At the mBEEF level, PtAgB2F8 (P-3m1, #164) shows a unit cell volume (12 atoms) of 181.5 Å³.
According to DFT (PBE), Lu3O4Br (P4/mmm) has a unit cell volume (Z = 1) of 134.4 Å³ and a volume per atom of 16.80 Å³.